{"formula": "silicon channel with an amorphous Hf2Ta2O9 dielectric", "xc": "r2SCAN meta-GGA", "remark": "a learned potential made the glass; this method failed its lab check", "insulator density [g/cm³]": 7.559, "insulator's optical permittivity": 3.904}
{"formula": "K2S2O5", "sg": "No. 11", "xc": "r2SCAN meta-GGA", "elastic constant (C11) [GPa]": 42.0, "elastic constant (C12) [GPa]": 25.4, "elastic constant (C13) [GPa]": 13.2, "elastic constant (C22) [GPa]": 46.6, "elastic constant (C23) [GPa]": 12.1, "elastic constant (C33) [GPa]": 33.1}
{"formula": "Hf2ZrCo", "sg": "Pnma", "xc": "r2SCAN meta-GGA", "resistivity times mean free path along worst axis [×10⁻¹⁶ Ω m²]": 24.4}
{"formula": "PdCl2", "sg": "No. 14", "xc": "r2SCAN meta-GGA", "magnetic moment [μB per atom]": 0.0}
{"formula": "NiFeGaO4", "sg": "Imma", "case": "at 300 K", "xc": "r2SCAN+U", "frequency below which heat is carried in 100 nm grains (50%) [cm-1]": 111, "frequency below which heat is carried in 100 nm grains (90%) [cm-1]": 275}
{"formula": "TiAg8Se6", "sg": "No. 31", "xc": "r2SCAN meta-GGA", "field gradient Vzz (Ti) [×10²¹ V/m²]": 2.13, "field gradient's asymmetry (Ti)": 0.25, "quadrupole coupling size (Ti) [MHz]": 12.7, "highest NQR line (Ti) [MHz]": 2.70}
{"formula": "wurtzite MgS", "sg": "P63mc", "xc": "HISS", "hole mass (harmonic mean over directions) [m_e]": 0.709, "shear modulus (Hill average) [GPa]": 21.59, "Young's modulus (Hill average) [GPa]": 58.02, "elastic constant C11 [GPa]": 93.48, "elastic constant C12 [GPa]": 51.38, "elastic constant C13 [GPa]": 44.30}
{"formula": "VP2S6", "sg": "P1", "xc": "r2SCAN+rVV10", "volume [Å³ per atom]": 21}
{"formula": "RuGa2Sr6O12", "sg": "No. 12", "xc": "r2SCAN meta-GGA", "gap slope with pressure [meV/GPa]": -2.4, "calculated gap slope with log volume [eV]": 0.30, "log moment slope with log volume": 0.29, "hydrostatic bulk modulus [GPa]": 123}
{"formula": "Lu6Se5", "sg": "No. 12", "case": "+1.6% biaxial strain in the (001) plane", "xc": "DFT (PBEsol)", "volume [Å³ per atom]": 23}
{"formula": "SnTa3", "sg": "No. 123", "xc": "HSE06 hybrid DFT", "formation energy [eV per atom]": -0.1}
{"formula": "In2HfSiO7", "sg": "Cm", "xc": "DFT (PBEsol)", "static dielectric constant": 11}
{"formula": "TiAgNaF6", "sg": "No. 149", "xc": "DFT (PBEsol)", "lowest optical phonon at the zone centre (negative if imaginary) [cm⁻¹]": -30.26, "mean electronic relative permittivity": 2.458, "long-wavelength refractive index (mean over directions)": 1.568}
{"formula": "Mn2TeS6", "sg": "No. 12", "xc": "r2SCAN+rVV10 shifted to the HSE06 gap", "refractive index at long wavelengths": 4.12, "electronic permittivity": 17.0, "refractive index at 589 nm": 3.79, "birefringence at long wavelengths": 1.169, "birefringence at 589 nm": 0.687, "onset of direct absorption at 1 per μm [eV]": 0.65}
{"formula": "YLaO3", "sg": "No. 5", "xc": "r2SCAN meta-GGA", "electrons per atom (filled shells, O 2p)": 4.8, "band centre from the valence band top (filled shells, O 2p) [eV]": -1.34}
{"formula": "BiLiRb2", "sg": "No. 63", "case": "-1% biaxial strain in the (001) plane", "xc": "HSE06 hybrid DFT", "lowest optical phonon at the zone centre (negative if imaginary) [cm⁻¹]": 38.40}